* triclinic C22H14N2 (space group #2): r2SCAN+rVV10 formation energy per atom 0.21 eV atom⁻¹
* orthorhombic GaFeRb2Se4 (space group #70): r2SCAN+rVV10 theoretical energy band gap 1.31 eV
* hexagonal Co6ZrGe6 (space group #191): r2SCAN meta-GGA shear modulus G 110 GPa, Young's modulus 277 GPa, Poisson's ratio 0.26, density ρ 8.72 g cm⁻³, incompressibility K 186 GPa, universal anisotropy 0.15 [measured: density = 8.45 g/cm³]
* minrecordite CaZnC2O6, Al dopant on a Zn site (Al_Zn), in the growth that favours it most: r2SCAN with HSE06 band edges (remark: further charges may be stable) formation energy at the VBM for charge state +1 -2.82 eV, formation energy at the VBM for charge state -1 7.88 eV
* monoclinic Al3SbI6 (space group #8), Be dopant on an Al site (Be_Al): the study of a defect (r2SCAN+rVV10, against HSE06's band edges, with one trapped carrier's self-interaction removed) E_f(defect) at EF = (EV + EC)/2 for the most favorable chemical potentials 0.46 eV
* trigonal SnGaSe2 (space group #156): rev-vdW-DF2 volume per atom 27.7 Å^3/atom
* orthorhombic In2La2BaSe7 (space group #55): r2SCAN+rVV10 rate of change of the band gap with pressure -24.7 meV/GPa, theoretical band-gap deformation potential dE_g/d ln V 1.29 eV, theoretical volume deformation potential of the minimum direct band gap 1.29 eV, incompressibility K 52.1 GPa
* monoclinic HfCaGe2O7 (space group #5), electron transport: r2SCAN with spin–orbit coupling S (300 K, doping 1e+18 cm⁻³) -394 uV/K, S (300 K, doping 1e+19 cm⁻³) -204 uV/K, S (300 K, doping 1e+20 cm⁻³) -64 uV/K
* orthorhombic InBa4SbO8 (space group #65): r2SCAN meta-GGA electronic dielectric constant 3.97, ionic dielectric constant ε_ion 14.9, index of refraction (n) 1.99, birefringence 0.034, sub-bandgap reflectance 0.110, electronic part of the polarisability (αel) 27.6 Å³ per formula unit
* cubic Pt2Pr (space group #227): revPBE formation energy per atom -1.00 eV atom⁻¹
* TaNb4Ga3 (space group I4/mcm): r2SCAN meta-GGA bare plasma frequency ωpl 2.56 eV, root mean square (RMS) electron velocity on the Fermi surface 2.74 ×10⁵ m/s, product of resistivity and mean free path 23.1 ×10⁻¹⁶ Ω m², ωp,min 1.91 eV, maximum Drude plasma frequency 3.51 eV, ρ × λ (best axis) 13.8 ×10⁻¹⁶ Ω m²
* tetragonal Au5Cu4Pd (space group #123): r2SCAN meta-GGA N(EF) with SOC 0.30 per eV per atom
* rhombohedral Ga3O7P (space group #160), at 300 K: r2SCAN meta-GGA a-axis lattice thermal conductivity 6.5 W/(m·K), κL,b 6.5 W/(m·K), lattice part of the thermal conductivity along c 5.9 W/(m·K)
* monoclinic Np3ThRb3Se8 (space group #12): r2SCAN+rVV10 on-site magnetic moment m_Th 0.04 μB
* hexagonal TiSc2B6 (space group #191): r2SCAN meta-GGA DOS(EF) 0.27 per eV per atom
* tetragonal SrLiN (space group #131), (101)-oriented surface, terminated by a half-occupied layer of Li over Sr, from the bulk band edges: r2SCAN meta-GGA surface ionization potential 1.94 eV